DFT results

- rhombohedral Bi (01-15)/monoclinic MgGeO3 (110): r²SCAN+rVV10 shortest nearest-neighbor distance across the interface 2.91 Å, interface dipole potential -0.426 eV
- tetragonal TaMoN (001)/cubic CaS (100): r²SCAN+rVV10 shortest nearest-neighbor distance across the interface 2.77 Å, interface dipole potential 0.391 eV
- P63/mmc V2AlC(0001) on P212121 ZnO2H2(001): r²SCAN+rVV10 shortest nearest-neighbor distance across the interface 2.05 Å, interface dipole potential 0.439 eV
- orthorhombic Pb2OClF (010)/cubic MgAl2O4 (100): r²SCAN+rVV10 shortest nearest-neighbor distance across the interface 2.30 Å
- cubic ScSb (100)/tetragonal LaCuOSe (102): r²SCAN+rVV10 shortest nearest-neighbor distance across the interface 2.01 Å, interface dipole potential 0.83 eV
- cubic SiC2N4 (100)/monoclinic YTaO4 (11-1): r²SCAN+rVV10 shortest nearest-neighbor distance across the interface 1.62 Å
- orthorhombic YGe (001)/trigonal MgCl2 (0001): r²SCAN+rVV10 shortest nearest-neighbor distance across the interface 3.30 Å, interface dipole potential 0.619 eV
- tetragonal SrS2 (112)/SiO2 (100) (P4_12_12): r²SCAN+rVV10 shortest nearest-neighbor distance across the interface 2.13 Å
- monoclinic CuAl (001)/orthorhombic CoAsS (010): r²SCAN+rVV10 shortest nearest-neighbor distance across the interface 2.28 Å, interface dipole potential -1.43 eV
- I4/m Nb5Se4(110) on Pnma InSbS3(001): r²SCAN+rVV10 shortest nearest-neighbor distance across the interface 2.62 Å, interface dipole potential -0.575 eV
- fcc Al (111)/monoclinic V2O5 (001): r²SCAN+rVV10 shortest nearest-neighbor distance across the interface 1.76 Å, interface dipole potential -3.13 eV
- orthorhombic YSi (010)/tetragonal Ag4SiO4 (101): r²SCAN+rVV10 shortest nearest-neighbor distance across the interface 2.11 Å, interface dipole potential -2.33 eV
- bcc Mo (111)/trigonal SrGeTeO6 (11-22): r²SCAN+rVV10 shortest nearest-neighbor distance across the interface 2.01 Å, interface dipole potential -0.17 eV
- cubic LaB6 (111)/orthorhombic LaYO3 (110): r²SCAN+rVV10 shortest nearest-neighbor distance across the interface 1.52 Å, interface dipole potential 2.14 eV
- monoclinic Ni3Sn4 (001)/orthorhombic MoO3 (100): r²SCAN+rVV10 shortest nearest-neighbor distance across the interface 1.86 Å, interface dipole potential -2.20 eV
- Pnma TiSi(001) on P21/m HfSe3(001): r²SCAN+rVV10 shortest nearest-neighbor distance across the interface 2.48 Å, interface dipole potential -0.964 eV
- hexagonal TaB2 (10-11)/orthorhombic LaOS (201): r²SCAN+rVV10 shortest nearest-neighbor distance across the interface 1.88 Å, interface dipole potential 0.80 eV
- Pnma NiSi(111) on I4/mmm Ba2PbO4(001): r²SCAN+rVV10 shortest nearest-neighbor distance across the interface 1.62 Å, interface dipole potential 2.55 eV
- cubic AlAs (110)/SiO2 (100) (P4_12_12): r²SCAN+rVV10 shortest nearest-neighbor distance across the interface 1.73 Å
- hexagonal Ti2AlC (0001)/tetragonal CuGaSe2 (110): r²SCAN+rVV10 shortest nearest-neighbor distance across the interface 2.50 Å, interface dipole potential 0.54 eV
- tetragonal Ba4Sb2O (001)/rhombohedral LaAlO3 (01-12): r²SCAN+rVV10 shortest nearest-neighbor distance across the interface 2.40 Å
- tetragonal Hf3Te2 (001)/monoclinic V2O5 (001): r²SCAN+rVV10 shortest nearest-neighbor distance across the interface 2.18 Å, interface dipole potential -3.18 eV
- Pm-3m NiAl(111) on R-3 CrGeTe3(0001): r²SCAN+rVV10 shortest nearest-neighbor distance across the interface 2.45 Å, interface dipole potential -0.271 eV
- kagome CoSn (0001)/tetragonal HgCdTe2 (100) [zincblende (110)]: r²SCAN+rVV10 shortest nearest-neighbor distance across the interface 2.42 Å, interface dipole potential 0.40 eV
- cubic CdTe (111)B/trigonal GaPO4 (0001): r²SCAN+rVV10 shortest nearest-neighbor distance across the interface 2.19 Å
- cubic RuSi (100)/rhombohedral Ga3PO7 (11-20): r²SCAN+rVV10 shortest nearest-neighbor distance across the interface 1.68 Å
- Pbcn W2C(010) on P21/m ZrS3(001): r²SCAN+rVV10 shortest nearest-neighbor distance across the interface 2.25 Å, interface dipole potential -0.270 eV
- orthorhombic Hf3AlN (010)/tetragonal NbAs (001): r²SCAN+rVV10 shortest nearest-neighbor distance across the interface 2.87 Å
- Im-3m Cr(110) on F-43m ZnTe(110): r²SCAN+rVV10 shortest nearest-neighbor distance across the interface 2.50 Å, interface dipole potential 0.431 eV
- tetragonal Nb3Si2 (111)/rhombohedral Sb2Te2Se (0001): r²SCAN+rVV10 shortest nearest-neighbor distance across the interface 2.64 Å, interface dipole potential -0.240 eV
- cubic MgAl2O4 (100)/tetragonal SmSF (001): r²SCAN+rVV10 shortest nearest-neighbor distance across the interface 2.21 Å
- antiperovskite Ti3AlN (100)/α-SrBr2 (001): r²SCAN+rVV10 shortest nearest-neighbor distance across the interface 2.58 Å, interface dipole potential 0.68 eV